First-principles data

According to r²SCAN+rVV10, Y2Te3 in C2/m has a Bader volume averaged over Y sites of 16.3 Å³ and a Bader volume averaged over Te sites of 46.6 Å³.

At the r²SCAN+U level, K3PaNp2O9 in C2 shows a Bader volume averaged over K sites of 18.5 Å³, a Bader volume averaged over Pa sites of 15.7 Å³, a Bader volume averaged over Np sites of 15.2 Å³ and a Bader volume averaged over O sites of 15.5 Å³.

According to r²SCAN, Gd2RuAl3 in P63/mmc has a Bader volume averaged over Gd sites of 18.5 Å³, a Bader volume averaged over Ru sites of 30.5 Å³ and a Bader volume averaged over Al sites of 16.5 Å³.

According to r²SCAN+U, K2MnPO3F4 in P2_1/c has a Bader volume averaged over K sites of 20.4 Å³, a Bader volume averaged over Mn sites of 7.6 Å³, a Bader volume averaged over P sites of 2.8 Å³, a Bader volume averaged over O sites of 17.2 Å³ and a Bader volume averaged over F sites of 15.7 Å³.

At the r²SCAN+rVV10 level, Sr2AlSbTe5 in Cmc21 shows a Bader volume averaged over Sr sites of 20.8 Å³, a Bader volume averaged over Al sites of 8.6 Å³, a Bader volume averaged over Sb sites of 25.0 Å³ and a Bader volume averaged over Te sites of 44.4 Å³.

At the r²SCAN level, LuAgO2 in P6_3/mmc shows a Bader volume averaged over Ag sites of 22.5 Å³, a Bader volume averaged over Lu sites of 12.0 Å³ and a Bader volume averaged over O sites of 14.0 Å³.

At the r²SCAN+rVV10 level, Ag2ZnSeBr2 in Cmc21 shows a Bader volume averaged over Ag sites of 23.4 Å³, a Bader volume averaged over Zn sites of 14.2 Å³, a Bader volume averaged over Se sites of 31.4 Å³ and a Bader volume averaged over Br sites of 33.2 Å³.

According to r²SCAN, GdCoOsSi2 in I-4m2 has a Bader volume averaged over Gd sites of 16.2 Å³, a Bader volume averaged over Co sites of 13.4 Å³, a Bader volume averaged over Os sites of 22.9 Å³ and a Bader volume averaged over Si sites of 13.4 Å³.